Q: What does PBEsol give for Ag3Zn [I4/mmm]?
A: The volume of the unit cell (Z = 2) is 127.8 Å³ and the volume per atom is 15.98 Å³.

Q: What does SevenNet-0 (machine-learned potential) give for InGaAl2O6 [R3]?
A: The volume of the unit cell (hexagonal axes) is 318.0 Å³ and the number of formula units Z is 3.

Q: What does r²SCAN give for Sr10(PO4)6S [P-3]?
A: The volume of the unit cell (41 atoms) is 603.1 Å³.

Task: estimate the r²SCAN result for Th3NpO8 [R-3m].
Answer: volume of the unit cell (hexagonal axes) 515.9 Å³, number of formula units Z 3 and volume per atom 14.33 Å³

Q: What does r²SCAN give for Hf3Cu2Ga4 [C2/m]?
A: The volume of the unit cell (18 atoms) is 292.7 Å³.

Q: What does PBEsol give for Cd2HgS2Se [Imm2]?
A: The volume of the unit cell (Z = 2) is 313.7 Å³.

Q: What does r2SCAN+rVV10 give for Tl2YbP2S7 [C2/m]?
A: The volume of the unit cell (Z = 4) is 1179 Å³.

Q: What does HSE06+D3 give for CClF3 (Freon 13) [Cmc2_1]?
A: The volume of the unit cell is 337.5 Å³ and the number of formula units Z is 4.

Q: What does PET-OMat-S (machine-learned potential) give for C49 titanium disilicide?
A: The volume of the unit cell (12 atoms) is 172.7 Å³.

Q: What does r²SCAN give for Mn6FeGaC2 [Fm-3m] (remark: doubtful)?
A: The volume of the unit cell is 491.3 Å³ and the number of formula units Z is 4.

Task: estimate the r²SCAN result for CuPO3 [C2/m].
Answer: volume of the unit cell 276.8 Å³ and number of atoms in the cell 20

Task: estimate the PBEsol result for ordered In0.5Ga0.5As0.5P0.5 [R3m].
Answer: volume of the unit cell (hexagonal axes, 24 atoms) 582.7 Å³

Q: What does r²SCAN give for Ag3AuTe2 [R32]?
A: The volume of the unit cell (hexagonal axes, 18 atoms) is 523.5 Å³.

Q: What does r²SCAN give for Cu2GaGe [Cmcm]?
A: The volume of the unit cell is 997.1 Å³, the number of formula units Z is 16 and the volume per atom is 15.58 Å³.

Q: What does r2SCAN+D3(BJ) give for CeH2P2O6 [P-3m1]?
A: The volume of the unit cell is 150.4 Å³ and the number of formula units Z is 1.

Task: estimate the r2SCAN+rVV10 result for K2Ag3Br8 [C2/m].
Answer: volume of the unit cell (Z = 2) 830.2 Å³

Task: estimate the r²SCAN result for Y4CuZn2Ga [R-3m].
Answer: volume of the unit cell (hexagonal axes, Z = 3) 534.0 Å³

Q: What does PBE give for orthorhombic barium difluoride?
A: The volume of the unit cell (12 atoms) is 222.9 Å³.

Q: What does PET-MAD-S 1.6 (machine-learned potential) give for Nb4N5 [I4/m]?
A: The volume of the unit cell is 201.9 Å³ and the number of atoms in the cell is 18.

Q: What does r2SCAN+rVV10 give for C10H14O3Se [P-1]?
A: The volume of the unit cell is 493.4 Å³, the number of atoms in the cell is 56 and the volume per atom is 8.810 Å³.

Q: What does PBEsol give for PtCuZn [I4mm]?
A: The volume of the unit cell is 78.54 Å³ and the number of atoms in the cell is 6.

Task: estimate the GFN1-xTB (tight binding) result for Si2C3 [R3m].
Answer: volume of the unit cell (hexagonal axes, Z = 6) 312.9 Å³

Q: What does r²SCAN give for MgMnV2O6 [P1]?
A: The volume of the unit cell is 101.2 Å³, the number of atoms in the cell is 10 and the volume per atom is 10.12 Å³.

Task: estimate the r²SCAN result for Co2ZnAl3 [P4/mmm].
Answer: volume of the unit cell 75.04 Å³, number of formula units Z 1 and volume per atom 12.51 Å³

Q: What does PET-OMat (a learned potential that was trained on PBE), at its own relaxed structure and not DFT's give for Heusler Co2TiSi?
A: The volume of the unit cell (16 atoms) is 189.6 Å³.

Q: What does r²SCAN give for CaMg2CdTe4 [I4/mmm]?
A: The volume of the unit cell is 456.8 Å³ and the number of atoms in the cell is 16.

Task: estimate the SevenNet-l3i5 (machine-learned potential) result for Co2GeSi [P4/mmm] (remark: doubtful: it relaxed to a cell whose proportions differ from the given one's by over 8%).
Answer: volume of the unit cell 45.89 Å³ and number of formula units Z 1

Q: What does r²SCAN give for Ca2BN2I [C2/m]?
A: The volume of the unit cell is 264.6 Å³, the number of atoms in the cell is 12 and the volume per atom is 22.05 Å³.

Task: estimate the r²SCAN result for CdTh2N2 [I4/mmm].
Answer: volume of the unit cell 220.8 Å³ and number of atoms in the cell 10

Q: What does r2SCAN+U give for double perovskite Ca2MnWO6?
A: The volume of the unit cell (20 atoms) is 240.8 Å³.

Q: What does HSE06 give for LaAlSn [P-6m2]?
A: The volume of the unit cell is 79.44 Å³ and the number of atoms in the cell is 3.

Q: What does r2SCAN+D4 give for PtHg2 [P4/mmm]?
A: The volume of the unit cell (3 atoms) is 66.24 Å³.